DFT results

Task: estimate the r²SCAN result for Pb₂MgReO₆ (Fm3̄m, #225).
Answer: abs(m_spin) on Re (SOC) 0.45 μ_B and total spin magnetization with SOC 0.95 μB per formula unit